compound	symmetry	functional	maximum zone-center phonon frequency without the nonanalytic correction [cm⁻¹]
Co2 Ga5 Li2 Rh2	Cmcm, #63	DFT-r2SCAN	409